Formula & Space group & Theory & Result \\
\hline
VFePd$_{14}$ & P4/mmm & r²SCAN & 3d orbital population per V atom (occupied states) 3.6; DOS-weighted average of E − E$_F$ over occupied V 3d states -2.13 eV; 3d orbital population per Fe atom (occupied states) 6.3; DOS-weighted average of E − E$_F$ over occupied Fe 3d states -4.14 eV; 4d orbital population per Pd atom (occupied states) 9.3; DOS-weighted average of E − E$_F$ over occupied Pd 4d states -2.73 eV \\
In2GeS4 & C2/m & r²SCAN & 5s orbital population per In atom (occupied states) 0.9; occupied In 5s band centre relative to the VBM -6.51 eV; 5p orbital population per In atom (occupied states) 1.5; 4s orbital population per Ge atom (occupied states) 1.9; occupied Ge 4s band centre relative to the VBM -6.56 eV; 4p orbital population per Ge atom (occupied states) 1.7 \\
CaZnO$_2$ & Pnma & r²SCAN & 3d orbital population per Zn atom (occupied states) 9.9; occupied Zn 3d band centre relative to the VBM -4.96 eV; 2p orbital population per O atom (occupied states) 5.4; occupied O 2p band centre relative to the VBM -2.20 eV \\
YMg$_{11}$Rh & C2/m & r²SCAN & 4d orbital population per Y atom (occupied states) 2.6; DOS-weighted average of E − E$_F$ over occupied Y 4d states -1.20 eV; 4d orbital population per Rh atom (occupied states) 9.0; DOS-weighted average of E − E$_F$ over occupied Rh 4d states -2.03 eV \\
Sr$_2$Ni$_3$P$_3$ & Immm & r²SCAN & 3d orbital population per Ni atom (occupied states) 9.0; DOS-weighted average of E − E$_F$ over occupied Ni 3d states -1.89 eV; 3p orbital population per P atom (occupied states) 4.1; DOS-weighted average of E − E$_F$ over occupied P 3p states -3.80 eV \\
In$_9$Sn$_2$Bi & P4/mmm & r²SCAN & 5s orbital population per In atom (occupied states) 1.4; DOS-weighted average of E − E$_F$ over occupied In 5s states -4.38 eV; 5p orbital population per In atom (occupied states) 1.6; DOS-weighted average of E − E$_F$ over occupied In 5p states -3.73 eV; 5s orbital population per Sn atom (occupied states) 1.6; DOS-weighted average of E − E$_F$ over occupied Sn 5s states -6.45 eV \\
CsMo(SO4)2 & P-3 & r2SCAN+U & 5p orbital population per Cs atom (occupied states) 6.0; occupied Cs 5p band centre relative to the VBM -6.58 eV; 4d orbital population per Mo atom (occupied states) 4.0; occupied Mo 4d band centre relative to the VBM -2.71 eV; 3p orbital population per S atom (occupied states) 1.2; occupied S 3p band centre relative to the VBM -7.34 eV \\
Ag$_4$Ga$_2$Al$_3$ & P3m1 & r²SCAN & 4d orbital population per Ag atom (occupied states) 9.8; DOS-weighted average of E − E$_F$ over occupied Ag 4d states -5.38 eV; 4s orbital population per Ga atom (occupied states) 1.3; DOS-weighted average of E − E$_F$ over occupied Ga 4s states -5.45 eV; 4p orbital population per Ga atom (occupied states) 2.0; DOS-weighted average of E − E$_F$ over occupied Ga 4p states -4.19 eV \\
LaMnRuSi$_2$ & I-4m2 & r²SCAN & 5d orbital population per La atom (occupied states) 2.3; DOS-weighted average of E − E$_F$ over occupied La 5d states -2.69 eV; 4f orbital population per La atom (occupied states) 0.2; DOS-weighted average of E − E$_F$ over occupied La 4f states -2.01 eV; 3d orbital population per Mn atom (occupied states) 5.7; DOS-weighted average of E − E$_F$ over occupied Mn 3d states -2.84 eV \\
CsZnVP$_6$O$_{18}$ & P1 & r2SCAN+U & 3p orbital population per P atom (occupied states) 1.0; occupied P 3p band centre relative to the VBM -6.66 eV; 2p orbital population per O atom (occupied states) 4.8; occupied O 2p band centre relative to the VBM -4.33 eV \\
CaPd6Bi4 & P-6m2 & r²SCAN & 4d orbital population per Pd atom (occupied states) 9.4; DOS-weighted average of E − E$_F$ over occupied Pd 4d states -2.97 eV; 6s orbital population per Bi atom (occupied states) 1.7; DOS-weighted average of E − E$_F$ over occupied Bi 6s states -11.48 eV; 6p orbital population per Bi atom (occupied states) 3.4; DOS-weighted average of E − E$_F$ over occupied Bi 6p states -3.53 eV \\
LaSnOTe$_2$ & P4/nmm & r2SCAN+rVV10 & 5p orbital population per Sn atom (occupied states) 2.1; DOS-weighted average of E − E$_F$ over occupied Sn 5p states -3.83 eV; 2p orbital population per O atom (occupied states) 4.7; DOS-weighted average of E − E$_F$ over occupied O 2p states -3.23 eV; 5s orbital population per Te atom (occupied states) 1.8; DOS-weighted average of E − E$_F$ over occupied Te 5s states -10.82 eV \\